DFT results

According to PBEsol, intermetallic VMo5Sn2 (P-4m2) has a conventional cell volume (8 atoms) of 127.8 Å³.

At the r2SCAN level, Pb2CdSnSe4 (lead cadmium tin selenide) (R-3m) shows a conventional cell volume (hexagonal axes, Z = 3) of 653.4 Å³.

According to EAM (force field), intermetallic Ta3Mo5 (C2) has a conventional cell volume (Z = 2) of 262.5 Å³ and a volume per atom of 16.41 Å³.

At the r2SCAN-L level, Ni3Si (I4/mmm) shows a conventional cell volume of 84.91 Å³ and a number of formula units Z of 2.

According to PBEsol, CaMg3B4 (calcium magnesium boride) (P-6m2) has a conventional cell volume (Z = 1) of 108.2 Å³.

According to r2SCAN+D4, La3TeS2Br3 (P21/m) has a conventional cell volume of 576.0 Å³ and a number of atoms in the cell of 18.

According to SCAN, As2O5 (P212121) has a conventional cell volume of 340.2 Å³ and a number of formula units Z of 4.

According to PET-MAD-S 1.6 (machine-learned potential), Na2CdGeS4 (I-42m) has a conventional cell volume of 399.4 Å³ and a number of atoms in the cell of 16.

According to BEEF-vdW, antifluorite K2O (Fm-3m) has a conventional cell volume of 281.0 Å³, a number of formula units Z of 4 and a volume per atom of 23.42 Å³.

At the r2SCAN level, intermetallic AuAg2Cu2In7 (P2) shows a conventional cell volume of 246.6 Å³ and a number of formula units Z of 1.

According to PET-OMat-S (machine-learned potential), Co4Al2Si3Ge (Cm) has a conventional cell volume of 255.1 Å³, a number of atoms in the cell of 20 and a volume per atom of 12.75 Å³.

According to r2SCAN, GdZrO4 (gadolinium zirconium oxide) (P21/c) has a conventional cell volume of 310.6 Å³, a number of atoms in the cell of 24 and a volume per atom of 12.94 Å³.

According to r2SCAN+rVV10, Sn2Si4C5Ge (P3m1) has a conventional cell volume of 165.5 Å³ and a number of atoms in the cell of 12.

According to r2SCAN, intermetallic LuRu (Pm-3m) has a conventional cell volume (Z = 1) of 36.34 Å³.

At the PBEsol level, Mg2SrBr6 (magnesium strontium bromide) (P-62m) shows a conventional cell volume (9 atoms) of 233.1 Å³.

According to HSE06, rosiaite-type SrSb2O6 has a conventional cell volume of 130.7 Å³ and a number of formula units Z of 1.

According to r2SCAN, intermetallic WMo (Fd-3m) has a conventional cell volume (16 atoms) of 252.4 Å³.

At the r2SCAN+U level, tetragonal spinel Cu2GeO4 shows a conventional cell volume of 297.9 Å³ and a number of atoms in the cell of 28.

At the vdW-DF-C09 level, rhombohedral BaBiO3 (R-3) shows a conventional cell volume (hexagonal axes) of 502.7 Å³ and a number of formula units Z of 6.

At the MS0 level, zinc-blende SiGe (F-43m) shows a conventional cell volume of 169.8 Å³ and a number of atoms in the cell of 8.

At the HSE06 level, R-Nb2O5 shows a conventional cell volume of 194.7 Å³ and a number of formula units Z of 2.

According to r2SCAN, Ca3Ga2P4 (calcium gallium phosphide) (Pnnm) has a conventional cell volume (Z = 2) of 396.7 Å³.

At the PBE0 level, K4Se3S (P3m1) shows a conventional cell volume of 270.1 Å³, a number of formula units Z of 1 and a volume per atom of 33.77 Å³.

At the r2SCAN+D3 level, CaGa2Se4 (calcium gallium selenide) (Cc) shows a conventional cell volume (Z = 4) of 704.5 Å³.

According to r2SCAN+SOC, TaVCu6Zn4 (I4/mmm) has a conventional cell volume of 307.7 Å³, a number of formula units Z of 2 and a volume per atom of 12.82 Å³.

At the LDA level, AgInO2 (P4/mmm) shows a conventional cell volume (4 atoms) of 55.26 Å³.

According to SevenNet-0 (machine-learned potential), Ga4As3P (P-43m) has a conventional cell volume (8 atoms) of 183.4 Å³ and a volume per atom of 22.92 Å³.

At the r2SCAN level, VMnCoGa (P-43m) shows a conventional cell volume (Z = 4) of 196.6 Å³.

At the r2SCAN+D4 level, Ti2Nb2S5 (titanium niobium sulfide) (R3m) shows a conventional cell volume (hexagonal axes) of 444.7 Å³, a number of formula units Z of 3 and a volume per atom of 16.47 Å³.

At the r2SCAN level, Ni4Sb3As (P-6m2) shows a conventional cell volume (8 atoms) of 131.4 Å³.

At the r2SCANh level, Cu16Cd8Si8TeSe24S7 (Cm) shows a conventional cell volume (128 atoms) of 2787 Å³.

According to r2SCAN, CaSn3Te4 (calcium tin telluride) (I-43m) has a conventional cell volume (64 atoms) of 2093 Å³.